Crystal; Space group; Method; Result
La2(SO4)3 (lanthanum(III) sulfate); C2/c, #15; r²SCAN; "S–O nearest-neighbor distance 1.46 Å; La–O nearest-neighbor distance 2.43 Å"
Hf4 Sc4 Zr1; C2/m, #12; r²SCAN; "Sc–Zr nearest-neighbor distance 3.04 Å; Sc–Hf nearest-neighbor distance 3.05 Å; closest Hf–Hf contact distance 3.06 Å; closest Sc–Sc contact distance 3.06 Å"
Ba3 Co4 Cu4 O24 Sr5; Cm, #8; r2SCAN+U; "Co–O nearest-neighbor distance 1.72 Å; Cu–O nearest-neighbor distance 1.91 Å; Sr–O nearest-neighbor distance 2.63 Å; Ba–O nearest-neighbor distance 2.74 Å"
Fe3Rh2Pt3; Immm; r²SCAN; "Fe–Rh nearest-neighbor distance 2.58 Å; Fe–Pt nearest-neighbor distance 2.65 Å"
Co5 Ti6 Zn1; Immm, #71; r²SCAN; "Ti–Co nearest-neighbor distance 2.58 Å; Ti–Zn nearest-neighbor distance 2.64 Å"
Y3Sc2Al3O12; Ia-3d; r²SCAN; "Al–O nearest-neighbor distance 1.77 Å; Sc–O nearest-neighbor distance 2.09 Å; Y–O nearest-neighbor distance 2.35 Å"
NaTl2RuCl6; Fm-3m; r2SCAN+rVV10; "Ru–Cl nearest-neighbor distance 2.35 Å; Na–Cl nearest-neighbor distance 2.64 Å; Tl–Cl nearest-neighbor distance 3.53 Å"
Li5GaO4 (pentalithium gallate); Pbca, #61; r²SCAN; "Ga–O nearest-neighbor distance 1.84 Å; Li–O nearest-neighbor distance 1.89 Å"
C5H5NOS; Pna21, #33; r2SCAN+rVV10; "C–H nearest-neighbor distance 1.08 Å; C–O nearest-neighbor distance 1.23 Å; C–N nearest-neighbor distance 1.31 Å; closest C–C contact distance 1.39 Å; C–S nearest-neighbor distance 1.71 Å"
Sc7CCl12; R3; r²SCAN; "Sc–C nearest-neighbor distance 2.25 Å; Sc–Cl nearest-neighbor distance 2.51 Å"
B1 Mn1 Si1; P21/m, #11; r²SCAN; "closest B–B contact distance 1.80 Å; Si–B nearest-neighbor distance 2.08 Å; Mn–B nearest-neighbor distance 2.10 Å"
Ga1 Mn2 Ni3; P-3m1, #164; r²SCAN; "Ni–Ga nearest-neighbor distance 2.49 Å; Mn–Ni nearest-neighbor distance 2.50 Å"